First-principles data

Within DFT-r2SCAN, Cd2Zn [Fm-3m] is found to have a unit cell volume of 256.9 Å³ and a number of formula units Z of 4.

IrSi3 [P63/mmc] was studied in DFT-r2SCAN, where its unit cell volume equals 119.8 Å³ and its number of formula units Z equals 2.

HoH2O2Cl [P21/m] was studied in DFT-PBEsol, where its conventional cell volume equals 137.3 Å³ and its number of atoms in the cell equals 12.

Ge3WN6 [P3m1] was studied in DFT-r2SCAN, where its unit cell volume (Z = 1) equals 108.3 Å³ and its volume per atom equals 10.83 Å³.

Within DFT-r2SCAN, Fe3Pt6MnNi2 [C2/m] (remark: not the ground state) is found to have a unit cell volume of 333.0 Å³, a number of formula units Z of 2 and a volume per atom of 13.87 Å³.

Nb4Ag3 [P6/mmm] was studied in r2SCAN+rVV10, where its conventional cell volume (Z = 1) equals 122.7 Å³ and its volume per atom equals 17.53 Å³.

Within OFR2, AlB2N3 [P-4m2] is found to have a unit cell volume of 88.19 Å³ and a number of formula units Z of 2.

Within DFT-HSE06, Ba2SnO4 [Fddd] is found to have a volume of the unit cell of 1129 Å³ and a number of formula units Z of 8.

BaLa5Te8 [I-4] was studied in r2SCAN+D4, where its volume of the conventional unit cell (28 atoms) equals 935.6 Å³.

ordered Sn0.7Si0.3 [R3m] was studied in HISS, where its unit cell volume (hexagonal axes) equals 888.8 Å³ and its number of atoms in the cell equals 30.

CdTiAl2 [P4/mmm] was studied in MACE-MPA-0 (machine-learned potential), where its volume of the conventional unit cell equals 67.16 Å³ and its number of atoms in the cell equals 4.

Within HSEsol, ZnO [R3m] is found to have a unit cell volume (hexagonal axes, 24 atoms) of 277.5 Å³.

Within optB88-vdW, LaNiPt4 [Cmmm] is found to have a unit cell volume (12 atoms) of 217.7 Å³.

Within rev-vdW-DF2, TiSn3TeS7 [Pm] is found to have a conventional cell volume (Z = 1) of 282.0 Å³.

SnGe3 [P-4m2] was studied in DFT-PBEsol, where its cell volume V (4 atoms) equals 102.5 Å³.

SiS2 [I-42d] was studied in DFT-r2SCAN, where its volume of the conventional unit cell (48 atoms) equals 2136 Å³ and its volume per atom equals 44.51 Å³.